Simulation summary

Al2TaTi5C4 (P-3m1, No. 164), neutral vacant carbon site (Va_C) (next to 6 Ti), supercell size: 48 atoms
functional: PBEsol+DMFT
maximum dynamically screened moment of a d shell in the paramagnetic state: 0.111 μ_B
max. instantaneous d moment: 1.575 μ_B

Fe2NiSn (F-43m)
functional: PBEsol+DMFT
maximum dynamically screened moment of a d shell in the paramagnetic state: 2.522 μ_B
max. instantaneous d moment: 2.723 μ_B

InRh2Ru (Fm-3m, No. 225)
functional: PBEsol+DMFT
maximum dynamically screened moment of a d shell in the paramagnetic state: 1.635 μ_B
max. instantaneous d moment: 2.132 μ_B

AuRuMn2Sb2 (P-4m2, No. 115)
functional: PBEsol+DMFT
maximum dynamically screened moment of a d shell in the paramagnetic state: 3.770 μ_B
max. instantaneous d moment: 3.886 μ_B

B2 MnNi, bismuth substituting for nickel (Bi_Ni), 6.25% Bi doping
functional: PBEsol+DMFT
maximum dynamically screened moment of a d shell in the paramagnetic state: 3.554 μ_B
max. instantaneous d moment: 3.704 μ_B

VLuO3(001) slab (Pnma, No. 62), film 5.1 angstroms in thickness
functional: PBEsol+DMFT
maximum dynamically screened moment of a d shell in the paramagnetic state: 1.909 μ_B
max. instantaneous d moment: 2.134 μ_B

β-MoB, +0.8% isotropic strain within the (001) plane
functional: PBEsol+DMFT
maximum dynamically screened moment of a d shell in the paramagnetic state: 0.048 μ_B
max. instantaneous d moment: 1.720 μ_B
effective mass enhancement: 1.089

VMoTa2S8 (Pmm2, No. 25)
functional: PBEsol+DMFT
maximum dynamically screened moment of a d shell in the paramagnetic state: 0.862 μ_B
max. instantaneous d moment: 1.939 μ_B
effective mass enhancement: 1.546